Calculated properties

When monoclinic Ba₂PdAu₂ (#12) is calculated with r2SCAN, the electric field gradient (EFG) V_zz at palladium nuclei is 9.35 ×10²¹ V/m², the quadrupole asymmetry parameter for palladium is 0.30, the abs(C_Q) for Pd is 149 MHz and the highest ν_NQR(Pd) is 44.0 MHz. When cubic ScIn₃O₆ (#206) is calculated with r2SCAN, the V/N is 12.8 Å³ per atom. We ran r2SCAN+U on monoclinic Mn₂Ge₂O₇ (#12) and found that its electron effective mass at 2° from the a axis is 1.8 m₀, its electron m* (∥ b) is 8.5 m₀ and its effective mass of electrons at an angle of 2° to the normal of the ab plane is 45 m₀. We ran r2SCAN + spin-orbit coupling on monoclinic RbMg₂In₂Cl₇ (#12) and found that its electronic band gap at the r2SCAN+SOC level is 3.71 eV. When trigonal LaBiAl₂O₆ (#164) is calculated with MACE-MPA-0 (machine-learned potential), the formation enthalpy is -2.66 eV/atom. We ran SevenNet-l3i5 (machine-learned potential) on MgScCu4 (F-43m) (+1% uniaxial strain along [111]) and found that its minimum optical phonon frequency ω_min at the Γ point (imaginary modes negative) is 89.90 cm-1. When FeCo4Ni (P3m1) is calculated with HSE06, the V/N is 11.5 Å³ per atom. When trigonal Ca₂Ag₆In (#164) is calculated with r2SCAN, the C11 is 84.5 GPa, the C12 is 47.6 GPa, the C13 is 63.7 GPa, the C33 is 79.5 GPa, the C44 is 5.9 GPa and the C14 is 7.0 GPa. We ran r2SCAN+SOC on the (1 1 0) surface of cubic LaYInGa (#216) (film thickness 5.3 Å) and found that its work function φ is 3.10 eV. We ran rev-vdW-DF2 on monoclinic AlBN₂ (#11) and found that its calculated E_gap is 0.00 eV. When ZnMnS2 (P3m1) (at 300 K) is calculated with r2SCAN, the phonon frequency at 50% of cumulative κ_lat (grain size 100 nm) is 67 cm-1 and the phonon frequency at 90% of cumulative κ_lat (grain size 100 nm) is 133 cm-1. When Y6Mg23Te (Fm-3m) is calculated with r2SCAN, the Mg–Mg nearest-neighbor distance is 2.93 Å and the shortest Y–Te bond length is 3.03 Å.